Computed values

Task: estimate the r2SCAN+rVV10 with HSE06 band edges result for N(Te) in monoclinic CuMgInTe3 (Cm) (at (0.84, 0, 0.6), Wyckoff 2a).
Answer: transition level ε(−/0) measured from the VBM 0.05 eV and transition level ε(−/0) measured down from the CBM 1.37 eV

Task: estimate the r2SCAN with HSE06 band edges result for Zn(i) in alpha-Al2O3 (remark: further charges may be stable).
Answer: transition level ε(0/2+) measured from the VBM 6.68 eV, transition level ε(0/2+) measured down from the CBM 1.41 eV, transition level ε(2−/0) measured from the VBM 7.68 eV and transition level ε(2−/0) measured down from the CBM 0.42 eV